Pd6ReMg (space group I4mm) was studied in PET-OMat-S (machine-learned potential), where its minimum optical phonon frequency ω_min at the Γ point (imaginary modes negative) equals 98.34 cm-1.
Within GGA-PBEsol, Ti5Ni6Al (space group Immm) is found to have a minimum optical phonon frequency ω_min at the Γ point (imaginary modes negative) of -45.84 cm-1.
Within PET-OMAD-S (machine-learned potential), CsPSSe2 (space group Immm) is found to have a minimum optical phonon frequency ω_min at the Γ point (imaginary modes negative) of 11.46 cm-1.
Ba2Cu3AgO4 (space group C2/m) was studied in HSE, where its minimum optical phonon frequency ω_min at the Γ point (imaginary modes negative) equals 41.32 cm-1.
Within r²SCAN, BaLuO6I (space group P312) (+2% biaxial strain in the (0001) plane) is found to have a minimum optical phonon frequency ω_min at the Γ point (imaginary modes negative) of 77.56 cm-1.
Within r²SCAN, PtY2Te (space group R-3m) is found to have a minimum optical phonon frequency ω_min at the Γ point (imaginary modes negative) of 89.36 cm-1, a phonon-limited basal-plane resistivity at room temperature of 78.59 μΩ cm, a phonon-induced electrical resistivity in the c direction at room temperature of 58.53 μΩ cm, an EPC constant λ of 0.570 and a mean free path le of conduction electrons at room temperature of 4.661 nm.
In experiments on unstrained BeO (P63mc), the thermal conductivity is 2.1 W/(cm K) (density 2.8 g/cm3) and the thermal conductivity is 2.1 W/(cm K) (ceramic, 98% BeO). In experiments on unstrained BeO (bromellite, P63mc), the thermal conductivity is 370 W/(m K) (in the basal plane). Within r²SCAN, beta-beryllium oxide ((100)-plane biaxial strain: +1.2%) is found to have a minimum optical phonon frequency ω_min at the Γ point (imaginary modes negative) of 192.5 cm-1, a lattice thermal conductivity at room temperature, averaged over x, y and z of 171.0 W/m-K, a lattice contribution to the thermal conductivity normal to the c axis at room temperature of 134.0 W/m-K, a c-axis lattice thermal conductivity at room temperature of 245.2 W/m-K and a κl,avg (300 K, no isotope scattering) of 172.5 W/m-K.
SnSc2As (space group R-3m) was studied in GGA-PBEsol, where its minimum optical phonon frequency ω_min at the Γ point (imaginary modes negative) equals 104.0 cm-1.
Ru5TaSi4 (space group P4/mmm) (under an applied pressure of 4 GPa) was studied in PET-MAD-S 1.6 (machine-learned potential), where its minimum optical phonon frequency ω_min at the Γ point (imaginary modes negative) equals 59.39 cm-1.
CuAg2Mo2 (space group I4mm) was studied in PET-OMat-S (machine-learned potential), where its minimum optical phonon frequency ω_min at the Γ point (imaginary modes negative) equals 72.44 cm-1.
Within HSE, Al3NiNb2 (space group P6_3/mmc) is found to have a minimum optical phonon frequency ω_min at the Γ point (imaginary modes negative) of 140.1 cm-1.
MoAl4 (space group R-3m) was studied in GGA-PBEsol, where its minimum optical phonon frequency ω_min at the Γ point (imaginary modes negative) equals 78.96 cm-1.
Within PET-OMat-S+D3(BJ) (machine-learned potential), MgCdZn4Te6 (space group Pmm2) is found to have a minimum optical phonon frequency ω_min at the Γ point (imaginary modes negative) of 28.46 cm-1, a lattice thermal conductivity at room temperature, averaged over x, y and z of 5.731 W/m-K and a κl,avg (300 K, no isotope scattering) of 5.887 W/m-K.
Cu4HfLi (space group F-43m) was studied in BLYP, where its minimum optical phonon frequency ω_min at the Γ point (imaginary modes negative) equals 96.00 cm-1.
Within PET-OMAD-S (machine-learned potential), SnPb5S2Te4 (space group Pm) is found to have a minimum optical phonon frequency ω_min at the Γ point (imaginary modes negative) of 24.73 cm-1.
Within GGA-PBEsol, SnPbSSe (space group R3m) (uniaxial strain ∥ [1-100]: -0.8%) is found to have a minimum optical phonon frequency ω_min at the Γ point (imaginary modes negative) of 39.68 cm-1.
Within HSE06+D3(BJ), SnHf2S2Se4 (space group P3m1) (uniaxial strain ∥ [11-20]: +1%) is found to have a minimum optical phonon frequency ω_min at the Γ point (imaginary modes negative) of 22.24 cm-1.
AuSrP (space group P-6m2) was studied in SevenNet-l3i5 (machine-learned potential), where its minimum optical phonon frequency ω_min at the Γ point (imaginary modes negative) equals 57.27 cm-1.
chalcopyrite zinc tin arsenide (space group I-42d) (under an applied pressure of 2 GPa) was studied in MACE-MPA-0 (machine-learned potential), where its minimum optical phonon frequency ω_min at the Γ point (imaginary modes negative) equals 62.67 cm-1.
In5Sr (space group P6/mmm) was studied in PET-OMAD-S (machine-learned potential), where its minimum optical phonon frequency ω_min at the Γ point (imaginary modes negative) equals 39.38 cm-1.
Zn4CdS2Te3 (space group R3m) ((10-10)-plane biaxial strain: +0.8%) was studied in MACE-MPA-0+D3(BJ) (machine-learned potential), where its minimum optical phonon frequency ω_min at the Γ point (imaginary modes negative) equals 25.61 cm-1.
Experiment gives unstrained Sc2Si2O7 (C2/m) a refractive index of 1.754 (at 589 nm, least principal value). Within r²SCAN, pyrochlore scandium disilicate ((111)-plane biaxial strain: -2%) is found to have a minimum optical phonon frequency ω_min at the Γ point (imaginary modes negative) of -40.94 cm-1, a mean clamped-ion dielectric constant of 4.091, a long-wavelength index of refraction (isotropic average) of 2.023 and a birefringence Δn (ne − no) of 0.003.
Within GGA-PBEsol, HfCdAg2Se2Te2 (space group Fmm2) is found to have a minimum optical phonon frequency ω_min at the Γ point (imaginary modes negative) of 23.05 cm-1.
Within GGA-PBEsol, RhPdYMg (space group F-43m) is found to have a minimum optical phonon frequency ω_min at the Γ point (imaginary modes negative) of 114.2 cm-1.